1. Sn₂Pt₉Ta (P6₃/mmc): DFT-r2SCAN ρ_calc 18.69 g/cm^3, E_hull (compound itself excluded from the hull) 45 meV per atom, cohesive energy 5.94 eV per atom, DOS at EF 0.58 per eV per atom
2. RuV₂Si (Ama2): DFT-r2SCAN ρ_calc 7.53 g/cm^3, E_hull (compound itself excluded from the hull) 12 meV per atom, cohesive energy 5.70 eV per atom, DOS at EF 0.54 per eV per atom
3. LaYFe10 (Pmmm): DFT-r2SCAN ρ_calc 7.04 g/cm^3
4. CuPtTiMg (F4̄3m): DFT-r2SCAN ρ_calc 9.151 g/cm^3, mean distance to the closest neighbouring atom 2.691 Å, unit-cell edge length a 6.215 Å, mean distance d_avg of the 8 nearest atoms from the Cu site 2.691 Å
5. Ti₂ZnY₂S₇ (C2/m): DFT-r2SCAN ρ_calc 4.08 g/cm^3, cohesive energy 5.05 eV per atom
6. LaMgCuAu (F-43m): DFT-r2SCAN ρ_calc 8.07 g/cm^3
7. FeCu₂GeS₄ (Pmn2₁): DFT-r2SCAN ρ_calc 4.31 g/cm^3, E_hull (compound itself excluded from the hull) 9 meV per atom, cohesive energy 3.98 eV per atom [measured: FeCu2GeS4 (tetragonal, I-42m): density 4.26 g/cm³ (X-ray density)]
8. Cr3N (C2221): DFT-r2SCAN ρ_calc 6.14 g/cm^3, E_hull (compound itself excluded from the hull) 162 meV per atom, cohesive energy 4.08 eV per atom, DOS at EF 0.41 per eV per atom
9. SnRhTm (P6̄2m): DFT-r2SCAN ρ_calc 10.69 g/cm^3, E_hull (compound itself excluded from the hull) -92 meV per atom, DOS at EF 0.53 per eV per atom
10. AgLaSi (I4₁md): DFT-r2SCAN ρ_calc 6.379 g/cm^3, mean distance to the closest neighbouring atom 2.775 Å, unit-cell edge length a 4.323 Å, cell parameter along the c axis 15.31 Å, mean distance d_avg of the 3 nearest atoms from the Ag site 2.524 Å
11. AuY₂Te (Cmcm): DFT-r2SCAN ρ_calc 7.80 g/cm^3, E_hull (compound itself excluded from the hull) 28 meV per atom, cohesive energy 4.73 eV per atom, DOS at EF 0.48 per eV per atom
12. Sc₁₀OS₁₃ (Pm), no spin: DFT-r2SCAN ρ_calc 3.29 g/cm^3, cohesive energy 5.63 eV per atom, DOS at EF 0.155 per eV per atom